Calculated properties

With DFT-r2SCAN, we obtain for Ba3Ga2Al3 (Cmcm) a volume of 30 Å3/atom.